Pt4B3 in C2/c was studied in r2SCAN, where its ⟨q_Bader⟩(Pt) equals -0.35 e and its ⟨q_Bader⟩(B) equals 0.46 e.
Within r2SCAN, La2Ag4Zn3Ga in P-4m2 is found to have a La 5d PDOS per atom integrated over occupied states of 2.3, a normalized first moment of the occupied La 5d projected density of states about EF of -2.00 eV, a La 4f PDOS per atom integrated over occupied states of 0.2, a normalized first moment of the occupied La 4f projected density of states about EF of -1.49 eV, an Ag 4d PDOS per atom integrated over occupied states of 9.8 and a normalized first moment of the occupied Ag 4d projected density of states about EF of -5.19 eV.
TaNi3Ir4 in I4/mmm was studied in r2SCAN, where its shear elastic modulus equals 133 GPa and its tensile modulus equals 344 GPa.
Within r2SCAN, Sr2Ti3O8 in C2/m is found to have a theoretical E_gap of 3.25 eV.